Calculated properties

crystal  space group  functional  one-dimensional root-mean-square displacement of nitrogen at 0 K [pm]  one-dimensional root-mean-square displacement of nitrogen at room temperature [pm]  one-dimensional root-mean-square displacement of copper at 0 K [pm]  one-dimensional root-mean-square displacement of copper at room temperature [pm]
Cu3N  Pm-3m  r2SCAN meta-GGA  5.1  8.1  4.8  10.7